PBEsol run on Al10Fe2Y (#63) finished: magnetic moment = 0.0 μB/atom